DFT results

[DFT (r2SCAN)] monoclinic Cu₂HgSiSe₃S in Cm, monoclinic (remark: signs depend on the cell's orientation): d11 = 2.3 pC/N, d12 = 0.1 pC/N, d13 = -1.3 pC/N, d15 = -14.1 pC/N, d24 = 11.5 pC/N, d26 = 0.1 pC/N
[r²SCAN with HSE06 band edges] 3C-AlN, S incorporated on the N sublattice (S(N)), in the growth that favours it most: defect formation energy of the +1 charge state for EF at the valence band edge = -1.78 eV, defect formation energy of the 0 charge state for EF at the valence band edge = 2.69 eV